Simulation summary

Calculations on Li2U3O15P2 (I4_1/amd, No. 141) with r2SCAN yield a vibrational entropy S_vib at T = 50 K of 46 J/(mol K), a vibrational entropy S_vib at T = 100 K of 141 J/(mol K), a vibrational entropy S_vib at T = 200 K of 319 J/(mol K), a vibrational entropy S_vib at T = 298 K of 460 J/(mol K), a vibrational entropy S_vib at T = 600 K of 770 J/(mol K) and a vibrational entropy S_vib at T = 1000 K of 1030 J/(mol K).
Calculations on Ba2Nb5O9 (P4/mmm) with r2SCAN yield a vibrational entropy S_vib at T = 50 K of 21 J/(mol K), a vibrational entropy S_vib at T = 100 K of 82 J/(mol K), a vibrational entropy S_vib at T = 200 K of 221 J/(mol K), a vibrational entropy S_vib at T = 298 K of 338 J/(mol K), a vibrational entropy S_vib at T = 600 K of 586 J/(mol K) and a vibrational entropy S_vib at T = 1000 K of 782 J/(mol K).
With r2SCAN+U, we obtain for ZnFeRhO4 (Imma) a vibrational entropy S_vib at T = 50 K of 5.6 J/(mol K), a vibrational entropy S_vib at T = 100 K of 26.6 J/(mol K), a vibrational entropy S_vib at T = 200 K of 77.7 J/(mol K), a vibrational entropy S_vib at T = 298 K of 124.6 J/(mol K), a vibrational entropy S_vib at T = 600 K of 229.6 J/(mol K) and a vibrational entropy S_vib at T = 1000 K of 314.3 J/(mol K).
With r2SCAN+rVV10, we obtain for HgAs2 (P-3m1, No. 164) a vibrational entropy S_vib at T = 50 K of 52.8 J/(mol K), a vibrational entropy S_vib at T = 100 K of 86.4 J/(mol K), a vibrational entropy S_vib at T = 200 K of 130.2 J/(mol K), a vibrational entropy S_vib at T = 298 K of 158.4 J/(mol K), a vibrational entropy S_vib at T = 600 K of 209.4 J/(mol K) and a vibrational entropy S_vib at T = 1000 K of 247.5 J/(mol K).
With r2SCAN+U, we obtain for U3O8 (Cmcm) a vibrational entropy S_vib at T = 50 K of 22 J/(mol K), a vibrational entropy S_vib at T = 100 K of 76 J/(mol K), a vibrational entropy S_vib at T = 200 K of 183 J/(mol K), a vibrational entropy S_vib at T = 298 K of 266 J/(mol K), a vibrational entropy S_vib at T = 600 K of 438 J/(mol K) and a vibrational entropy S_vib at T = 1000 K of 573 J/(mol K). In experiments on U3O8 (α, orthorhombic, Amm2), the standard entropy is 67.5 cal/(mol K) (298 K).
With r2SCAN+rVV10, we obtain for CeSe2S (P2_1/m, No. 11) a vibrational entropy S_vib at T = 50 K of 23.2 J/(mol K), a vibrational entropy S_vib at T = 100 K of 59.6 J/(mol K), a vibrational entropy S_vib at T = 200 K of 114.8 J/(mol K), a vibrational entropy S_vib at T = 298 K of 151.6 J/(mol K), a vibrational entropy S_vib at T = 600 K of 219.2 J/(mol K) and a vibrational entropy S_vib at T = 1000 K of 269.6 J/(mol K).
Calculations on V4MnSe8 (F-43m, No. 216) with r2SCAN yield a vibrational entropy S_vib at T = 50 K of 39 J/(mol K), a vibrational entropy S_vib at T = 100 K of 136 J/(mol K), a vibrational entropy S_vib at T = 200 K of 306 J/(mol K), a vibrational entropy S_vib at T = 298 K of 422 J/(mol K), a vibrational entropy S_vib at T = 600 K of 641 J/(mol K) and a vibrational entropy S_vib at T = 1000 K of 805 J/(mol K).
With r2SCAN, we obtain for Hf2Pd2GaSb (I-42d) a vibrational entropy S_vib at T = 50 K of 21.6 J/(mol K), a vibrational entropy S_vib at T = 100 K of 75.0 J/(mol K), a vibrational entropy S_vib at T = 200 K of 160.2 J/(mol K), a vibrational entropy S_vib at T = 298 K of 216.0 J/(mol K), a vibrational entropy S_vib at T = 600 K of 318.6 J/(mol K) and a vibrational entropy S_vib at T = 1000 K of 394.2 J/(mol K).
With r2SCAN, we obtain for TiGaSbO6 (P4_2nm, No. 102) a vibrational entropy S_vib at T = 50 K of 5.4 J/(mol K), a vibrational entropy S_vib at T = 100 K of 27.0 J/(mol K), a vibrational entropy S_vib at T = 200 K of 87.3 J/(mol K), a vibrational entropy S_vib at T = 298 K of 144.9 J/(mol K), a vibrational entropy S_vib at T = 600 K of 275.4 J/(mol K) and a vibrational entropy S_vib at T = 1000 K of 384.3 J/(mol K).
With r2SCAN, we obtain for RuYSi (Pnma, No. 62) a vibrational entropy S_vib at T = 50 K of 6.3 J/(mol K), a vibrational entropy S_vib at T = 100 K of 26.4 J/(mol K), a vibrational entropy S_vib at T = 200 K of 63.3 J/(mol K), a vibrational entropy S_vib at T = 298 K of 89.7 J/(mol K), a vibrational entropy S_vib at T = 600 K of 139.5 J/(mol K) and a vibrational entropy S_vib at T = 1000 K of 177.3 J/(mol K).
With r2SCAN+rVV10, we obtain for Mg2Al2Se3S2 (P-3m1) a vibrational entropy S_vib at T = 50 K of 21.6 J/(mol K), a vibrational entropy S_vib at T = 100 K of 77.4 J/(mol K), a vibrational entropy S_vib at T = 200 K of 180.0 J/(mol K), a vibrational entropy S_vib at T = 298 K of 255.6 J/(mol K), a vibrational entropy S_vib at T = 600 K of 403.2 J/(mol K) and a vibrational entropy S_vib at T = 1000 K of 515.7 J/(mol K).
Calculations on orthorhombic perovskite FeTbO3 with r2SCAN+U yield a vibrational entropy S_vib at T = 50 K of 6.5 J/(mol K), a vibrational entropy S_vib at T = 100 K of 24.5 J/(mol K), a vibrational entropy S_vib at T = 200 K of 66.0 J/(mol K), a vibrational entropy S_vib at T = 298 K of 101.5 J/(mol K), a vibrational entropy S_vib at T = 600 K of 178.5 J/(mol K) and a vibrational entropy S_vib at T = 1000 K of 239.5 J/(mol K).
With r2SCAN, we obtain for AlLaBaO4 (P2_12_12_1, No. 19) a vibrational entropy S_vib at T = 50 K of 14.0 J/(mol K), a vibrational entropy S_vib at T = 100 K of 49.0 J/(mol K), a vibrational entropy S_vib at T = 200 K of 114.1 J/(mol K), a vibrational entropy S_vib at T = 298 K of 165.2 J/(mol K), a vibrational entropy S_vib at T = 600 K of 271.6 J/(mol K) and a vibrational entropy S_vib at T = 1000 K of 357.0 J/(mol K).
Calculations on Zr2Ge (P-62m) with r2SCAN yield a vibrational entropy S_vib at T = 50 K of 6.6 J/(mol K), a vibrational entropy S_vib at T = 100 K of 29.1 J/(mol K), a vibrational entropy S_vib at T = 200 K of 69.0 J/(mol K), a vibrational entropy S_vib at T = 298 K of 96.3 J/(mol K), a vibrational entropy S_vib at T = 600 K of 147.0 J/(mol K) and a vibrational entropy S_vib at T = 1000 K of 185.1 J/(mol K).
Calculations on RuBi2AgO6 (R3, No. 146) with r2SCAN yield a vibrational entropy S_vib at T = 50 K of 41 J/(mol K), a vibrational entropy S_vib at T = 100 K of 99 J/(mol K), a vibrational entropy S_vib at T = 200 K of 198 J/(mol K), a vibrational entropy S_vib at T = 298 K of 275 J/(mol K), a vibrational entropy S_vib at T = 600 K of 433 J/(mol K) and a vibrational entropy S_vib at T = 1000 K of 557 J/(mol K).
Calculations on TlBF4 (Pnma, No. 62) with r2SCAN yield a vibrational entropy S_vib at T = 50 K of 46.8 J/(mol K), a vibrational entropy S_vib at T = 100 K of 91.2 J/(mol K), a vibrational entropy S_vib at T = 200 K of 148.2 J/(mol K), a vibrational entropy S_vib at T = 298 K of 189.0 J/(mol K), a vibrational entropy S_vib at T = 600 K of 274.2 J/(mol K) and a vibrational entropy S_vib at T = 1000 K of 345.6 J/(mol K).